Calculated properties

Task: estimate the DFT (r2SCAN) result for RhPt3Cu2 (P4/mmm).
Answer: elastic constant (C11) 373 GPa, elastic constant (C12) 133 GPa, elastic constant (C13) 192 GPa, elastic constant (C33) 270 GPa, elastic constant (C44) 109 GPa and elastic constant (C66) 66.4 GPa

Q: What does DFT (r2SCAN) give for monoclinic TaYSr2O6 (C2/m, No. 12)?
A: The elastic constant (C44) is 69.1 GPa, the elastic constant (C55) is 89.2 GPa, the elastic constant (C66) is 55.4 GPa, the elastic constant (C15) is 7.0 GPa, the elastic constant (C25) is -17.5 GPa and the elastic constant (C35) is -20.9 GPa.

Q: What does DFT (r2SCAN) give for LiGe2N3 (Cmc21) (at 600 K)?
A: The cubic forces at classical thermal displacements percent of harmonic is 19, the four phonon percent of heat carrying phonons scattering is 6 and the tunnelling percent of conductivity is 1.

Task: estimate the r2SCAN+rVV10 shifted to the HSE06 gap result for triclinic AuCuCsBr6 (P1, No. 1).
Answer: refractive index at long wavelengths 2.18, electronic permittivity 4.77, refractive index at 589 nm 2.78, birefringence at long wavelengths 0.617, birefringence at 589 nm 1.423 and onset of direct absorption at 1 per μm 2.00 eV

Task: estimate the DFT (r2SCAN) result for monoclinic WAlSr3N5 (C2/c, No. 15).
Answer: calculated least direct gap 2.59 eV

Task: estimate the DD-r2SCANH result for Rh substituting for Mg in MgO (Fm-3m) (1 in 27) (remark: doubtful).
Answer: calculated widest gap near the Fermi level 4.809 eV
Experimentally, undoped MgO (rock-salt, Fm-3m) has a band gap of 8.0 eV (approximate value).

Q: What does hybrid DFT (HSE06) give for monoclinic Al7FeBi4O18 (P2, No. 3)?
A: The calculated least direct gap is 4.03 eV and the calculated band gap with spin-orbit coupling is 3.95 eV.

Task: estimate the HSE06 + spin-orbit coupling result for rhombohedral RhBi2AgO6 (R3, No. 146).
Answer: undoped Seebeck coefficient (a, 600 K) -281 μV/K, undoped Seebeck coefficient (a, 900 K) -208 μV/K, undoped Seebeck coefficient (c, 600 K) -433 μV/K and undoped Seebeck coefficient (c, 900 K) -304 μV/K